DFT results

Cu2TlInTe4 [C2]
functional: SevenNet-l3i5 (machine-learned potential)
mixing enthalpy with respect to I4̄2d CuInTe₂ and I4̄2d CuTlTe₂: -4.053 meV/atom